compound & symmetry & method & remark & result \\
\hline
rocksalt CdTe & - & DFT-PBEsol & - & unit cell volume (Z = 4) 216.3 Å³ \\
orthorhombic BaNi2P4 & - & PET-OMat-S (machine-learned potential) & doubtful & unit cell volume 249.7 Å³; number of atoms in the cell 14; volume per atom 17.84 Å³ \\
Ta2Pd & I4/mmm & PET-OMat-S (machine-learned potential) & - & unit cell volume 102.5 Å³; number of formula units Z 2 \\
CeYPt4 & F-43m & DFT-r2SCAN & - & unit cell volume 457.4 Å³; number of formula units Z 4 \\
La3LuO6 & Cm & MACE-MPA-0 (machine-learned potential) & - & unit cell volume 316.4 Å³; number of formula units Z 2 \\
Ag2 Ca2 Cu1 Ni7 & No. 6 & DFT-r2SCAN & - & unit cell volume 167.0 Å³; number of formula units Z 1; volume per atom 13.91 Å³ \\
Ta2AlC MAX phase & P63/mmc & PET-MAD-S 1.6 (machine-learned potential) & - & unit cell volume (Z = 2) 114.3 Å³ \\
Li6 Nb1 O8 Ta1 & No. 2 & MACE-MPA-0 (machine-learned potential) & - & unit cell volume 155.9 Å³; number of formula units Z 1; volume per atom 9.742 Å³ \\
Al1 Ce1 S4 Sr1 & No. 11 & DFT-r2SCAN & - & unit cell volume (14 atoms) 342.7 Å³ \\
TiW3 & Immm & r²SCAN+SOC & - & unit cell volume 126.7 Å³; number of formula units Z 2 \\
La7 O30 Ta3 W4 & No. 146 & DFT-HSE06 & - & unit cell volume (hexagonal axes, 132 atoms) 1750 Å³; volume per atom 13.26 Å³ \\
Cs1 In1 O2 & No. 33 & r²SCAN+rVV10 & - & unit cell volume (Z = 4) 334.1 Å³ \\